Simulation summary

compound  symmetry  case  functional  surface energy per unit area [J/m²]
MgC2  P42/mnm  (100) surface, 3.9 Å film  DFT-HSE06  1.05
DyScS3  Pnma  (100) surface  r2SCAN+rVV10  1.03
rhombohedral double perovskite La$_{2}$NiMnO$_{6}$  -  (10-14) face  DFT-r2SCAN  1.31
TlSn$_{2}$Br$_{5}$  I4/mcm  (001) face  DFT-r2SCAN  0.11
Co$_{2}$Al$_{2}$Si  P-4c2  (001) face, spin polarisation off  DFT-r2SCAN  2.04
Ca$_{5}$YWO$_{7}$F$_{5}$  P1  (001) face  r2SCAN+rVV10  0.94
Ba$_{16}$Cu$_{32}$O$_{31}$Se  Imm2  (103) face  DFT-r2SCAN  0.70
TiAl$_{3}$  I4/mmm  (118) face, TiAl$_{3}$-terminated, with TiAl$_{3}$ beneath  DFT-r2SCAN  1.55
Sr$_{2}$Ru$_{2}$Ge$_{2}$N  C2/m  (20-1) face, Ge-terminated, with Ru beneath  DFT-r2SCAN  1.14
Sc4Se3S  Cmmm  (201) surface  DFT-PBEsol  0.56
HgCd$_{2}$Te$_{2}$Se  Cmc2$_{1}$  (310) face  r2SCAN+rVV10  0.32
TcAlC$_{2}$  P6$_{3}$/mmc  (10-14) face  DFT-r2SCAN  2.65